Calculated properties

Formula & Symmetry & Functional & Result \\
\hline
YRuGe2 & Immm & DFT (r2SCAN) & mean Bader basin volume (Y) 15.4 Å³; mean Bader basin volume (Ru) 20.5 Å³; mean Bader basin volume (Ge) 19.8 Å³ \\
K2PdU3O12 & R-3m & DFT (r2SCAN) & mean Bader basin volume (K) 24.5 Å³; mean Bader basin volume (Pd) 10.7 Å³; mean Bader basin volume (U) 14.3 Å³; mean Bader basin volume (O) 16.7 Å³ \\
CsSmS2 & P6_3/mmc & r2SCAN+rVV10 & mean Bader basin volume (Cs) 35.8 Å³; mean Bader basin volume (Sm) 18.1 Å³; mean Bader basin volume (S) 32.8 Å³ \\
LaZnSi & Pmmm & DFT (r2SCAN) & mean Bader basin volume (La) 23.6 Å³; mean Bader basin volume (Zn) 20.0 Å³; mean Bader basin volume (Si) 23.8 Å³ \\
Ag5Te2Se2 & C2/m & r2SCAN+rVV10 & mean Bader basin volume (Ag) 19.8 Å³; mean Bader basin volume (Te) 30.7 Å³; mean Bader basin volume (Se) 27.4 Å³ \\
C4H3BF2LiNO4 & Pnma & r2SCAN+rVV10 & mean Bader basin volume (F) 16.0 Å³ \\
Li3CdSi & Cmcm & DFT (r2SCAN) & mean Bader basin volume (Li) 3.8 Å³; mean Bader basin volume (Cd) 28.4 Å³; mean Bader basin volume (Si) 39.3 Å³ \\
Ac2NiMnO6 & C2/m & r2SCAN+U & mean Bader basin volume (Ni) 7.9 Å³; mean Bader basin volume (Mn) 6.5 Å³; mean Bader basin volume (Ac) 19.5 Å³; mean Bader basin volume (O) 11.3 Å³ \\
Ca6Ir5Al7 & P63/mcm & DFT (r2SCAN) & mean Bader basin volume (Ca) 13.0 Å³; mean Bader basin volume (Ir) 35.0 Å³; mean Bader basin volume (Al) 11.7 Å³ \\
Mg2In8Al & P4/mmm & DFT (r2SCAN) & mean Bader basin volume (Mg) 8.5 Å³; mean Bader basin volume (In) 29.3 Å³; mean Bader basin volume (Al) 18.0 Å³ \\
Fr5CuPoO2 & P4/mmm & r2SCAN+rVV10 & mean Bader basin volume (Fr) 43.2 Å³; mean Bader basin volume (Cu) 25.5 Å³; mean Bader basin volume (Po) 64.2 Å³; mean Bader basin volume (O) 17.2 Å³ \\
Na4PdPtH4 & P4/mmm & DFT (r2SCAN) & mean Bader basin volume (Na) 9.4 Å³; mean Bader basin volume (Pd) 27.4 Å³; mean Bader basin volume (Pt) 28.6 Å³; mean Bader basin volume (H) 12.0 Å³ \\
MoNiPt14 & P4/mmm & DFT (r2SCAN) & mean Bader basin volume (Mo) 11.8 Å³; mean Bader basin volume (Ni) 9.9 Å³; mean Bader basin volume (Pt) 15.6 Å³ \\
KCu2F8 & I422 & DFT (r2SCAN) & mean Bader basin volume (K) 19.6 Å³; mean Bader basin volume (Cu) 8.7 Å³; mean Bader basin volume (F) 15.0 Å³ \\
MgGa2GeN4 & I-42m & DFT (r2SCAN) & mean Bader basin volume (Mg) 5.1 Å³; mean Bader basin volume (Ga) 9.5 Å³; mean Bader basin volume (Ge) 8.8 Å³; mean Bader basin volume (N) 14.8 Å³ \\
Ag2In8Sn3 & C2/m & DFT (r2SCAN) & mean Bader basin volume (Ag) 23.1 Å³; mean Bader basin volume (In) 26.6 Å³; mean Bader basin volume (Sn) 29.3 Å³ \\